Calculated properties

InAl6P6Sb (R3m) by PET-OMAD-S (machine-learned potential) -> unit cell volume (hexagonal axes, 42 atoms) 932.0 Å³, volume per atom 22.19 Å³
WYO$_4$ (I4$_1$/a) by r2SCAN -> unit cell volume (Z = 4) 299.5 Å³